First-principles data

With r2SCAN+rVV10, we obtain for C4H6N2O4 [P-1] an n-type DOS effective mass of 7.0 m0, an electron effective density of states (Nc) at 300 K of 4.7e+20 cm^-3, an energy separation to the next conduction band of 0.05 eV, a m_h* of 4.9 m0, a hole DOS mass m_dh of 9.3 m0 and a valence-band effective DOS at 300 K of 7.1e+20 cm^-3.
With r2SCAN, we obtain for LaPt3 [R-3m] an average Bader volume of La of 19.7 Å³ and an average Bader volume of Pt of 19.2 Å³.
With PBEsol, we obtain for MgO4Sr [C2] a lowest Γ-point phonon frequency excluding acoustic modes (imaginary reported as negative) of 148.2 1/cm, an orientationally averaged electronic relative permittivity ε_r,∞ of 3.433 and a directionally averaged long-wavelength refractive index of 1.853.
With r2SCAN+U shifted to the HSE06 gap, we obtain for BBiNi2O10P2 [P21/m] a static index of refraction (electronic only) of 1.84, an ε_inf of 3.38, a RI at 589 nm of 1.86, an optical birefringence (λ → ∞) of 0.020, a 589 nm birefringence of 0.023 and a V_d of 50.
With r2SCAN, we obtain for Y3Zr3Rh9Si2 [P-62m] an imaginary part of the dielectric constant due to interband transitions at 0.5 eV of 64, an imaginary part of the dielectric constant due to interband transitions at 0.75 eV of 41, an imaginary part of the dielectric constant due to interband transitions at 1 eV of 31, an imaginary part of the dielectric constant due to interband transitions at 1.25 eV of 27, an imaginary part of the dielectric constant due to interband transitions at 1.5 eV of 26 and an imaginary part of the dielectric constant due to interband transitions at 2 eV of 18.
Calculations on CuNi6Sb [P-6m2] with r2SCAN yield a net magnetic moment μ of 0.00 μ_B/atom.
With HSE06, we obtain for Ge on Si's site in amorphous HfSiO4 (mean over sites) (remark: this method failed its lab check; a learned potential made the glass) a (0/1-) CTL above the VBM of 5.10 eV, a (0/1-) CTL below the CBM of 0.84 eV, a (1-/2-) CTL above the VBM of 3.40 eV, a (1-/2-) CTL below the CBM of 2.54 eV, a (0/2-) CTL above the VBM of 4.25 eV and a (0/2-) CTL below the CBM of 1.69 eV.
Calculations on Fe_{i} in PdSi64 [P-43m] with the study of a defect in DD-RSH-CAM (with r2SCAN's lattice and size correction) yield a DD-RSH-CAM donor transition level below the conduction band minimum of 0.03 eV and a deepest defect level from the nearest band edge (DD-RSH-CAM) of 0.42 eV.
With r2SCAN with HSE06 band edges, we obtain for F on O's site in Ta9VO25 [I-4] (site 8g at 0.18 0.78 0.01, in the growth that favours it most) (remark: further charges may be stable) a defect formation energy at mid-gap of -0.89 eV.
With vdW-DF3-opt2, we obtain for Heusler Ru2MnGa [Fm-3m] (remark: in its own antiferromagnetic order) a net magnetic moment μ of 0.00 μ_B/atom.
Calculations on GeKO2Te2Ti4 [P4mm] with r2SCAN yield a volume of 20.2 Å3/atom.
With r2SCAN, we obtain for Mg2Zn2Ga3 [C2/m] a V_zz(Mg) of -0.68 ×10²¹ V/m², an asymmetry parameter of the electric field gradient at Mg of 0.62, a magnitude of the Mg quadrupole coupling constant of 3.27 MHz, a highest Mg NQR frequency of 0.920 MHz, a V_zz(Zn) of -2.26 ×10²¹ V/m² and an asymmetry parameter of the electric field gradient at Zn of 0.78.
With PBEsol, we obtain for AgAs2Ba2Li [P-6m2] a lowest Γ-point phonon frequency excluding acoustic modes (imaginary reported as negative) of 63.81 1/cm.
Calculations on KScNpCl6 [C2/c] with r2SCAN+U yield a number of electrons in occupied 5f states per Np atom of 4.3, a mean energy of the filled neptunium 5f states measured from the valence band edge of -2.07 eV, a number of electrons in occupied 3p states per Cl atom of 5.5 and a mean energy of the filled chlorine 3p states measured from the valence band edge of -5.47 eV.
Calculations on Sr2OCl2 [Ibam] with r2SCAN yield a B_0 of 39 GPa.
Calculations on Rb2LaZn3F12 [R-3m] with HSE06 yield a calculated single-spin-channel band gap of 7.63 eV.